Simulation summary

We ran HSE06 on Zr4PdAu in I422 and found that its unit cell volume is 246.5 Å³ and its number of atoms in the cell is 12. When CsAg2In2As3 in P-4m2 is calculated with PBEsol, the unit cell volume (8 atoms) is 209.0 Å³. We ran CHGNet 0.3.0 (machine-learned potential) on rock-salt hafnium nitride in Fm-3m and found that its unit cell volume is 93.11 Å³ and its number of formula units Z is 4. When rock-salt NaCl in Fm-3m is calculated with r2SCAN, the conventional cell volume (Z = 4) is 175.3 Å³. When ZrFeSn2 in Cmcm is calculated with r2SCAN, the unit cell volume (Z = 4) is 315.0 Å³. We ran r2SCAN+rVV10 on C8H10CuN6S2 in P-1 and found that its unit cell volume is 578.3 Å³ and its number of formula units Z is 2. We ran rSCAN on RhPtAl2 in Fm-3m and found that its unit cell volume is 220.7 Å³ and its number of formula units Z is 4. We ran r2SCAN-L on alpha-cristobalite-like CO2 in P41212 and found that its unit cell volume is 91.27 Å³ and its number of atoms in the cell is 12. When silver indium telluride in P-4m2 is calculated with PET-OMat-S (machine-learned potential), the unit cell volume (4 atoms) is 140.1 Å³ and the volume per atom is 35.04 Å³. We ran r2SCAN on Li2SO4·H2O in P21 and found that its cell volume V is 204.8 Å³ and its number of formula units Z is 2. When Cu2MgS2 in P-3m1 is calculated with r2SCAN+rVV10, the volume of the conventional unit cell (Z = 1) is 76.40 Å³ and the volume per atom is 15.28 Å³. We ran r2SCAN+rVV10 on K2Al2As2O7 in P-3m1 and found that its unit-cell volume is 207.7 Å³ and its number of atoms in the cell is 13. We ran PBEsol on CdNbPt2 in P4/mmm and found that its unit-cell volume is 65.14 Å³ and its number of formula units Z is 1. When Y5Si in C2/m is calculated with PET-OMat-S (machine-learned potential), the conventional cell volume is 362.7 Å³, the number of atoms in the cell is 12 and the volume per atom is 30.22 Å³. When AcPuZrO6 in P-31c is calculated with r2SCAN, the volume of the conventional unit cell is 290.5 Å³, the number of atoms in the cell is 18 and the volume per atom is 16.14 Å³. When NaU2Se6 in Immm is calculated with r2SCAN+rVV10, the cell volume V (18 atoms) is 456.5 Å³ and the volume per atom is 25.36 Å³. We ran r2SCAN on IrGaO4 in Cmmm and found that its unit cell volume (12 atoms) is 124.5 Å³ and its volume per atom is 10.38 Å³. When titanium tribromide in R-3 is calculated with r2SCAN+rVV10, the conventional cell volume (hexagonal axes) is 673.0 Å³ and the number of formula units Z is 6. When ordered Mg0.75Zn0.25Se in Cm is calculated with r2SCAN, the unit cell volume (16 atoms) is 406.4 Å³ and the volume per atom is 25.40 Å³. We ran PBEsol on Ga5P3As2 in C2 and found that its unit cell volume (20 atoms) is 421.2 Å³. We ran HISS on Tl2Ag2SeTe in P-6m2 and found that its unit cell volume is 172.0 Å³ and its number of formula units Z is 1. When MnNiPtAl in F-43m is calculated with r2SCAN, the unit cell volume is 215.2 Å³ and the number of formula units Z is 4. We ran r2SCAN+D3(BJ) on Bi5Sb3S12 in Pm and found that its cell volume V (Z = 1) is 496.3 Å³. When La2Ge2I in P63/mmc is calculated with r2SCAN+rVV10, the unit cell volume is 286.6 Å³ and the number of atoms in the cell is 10.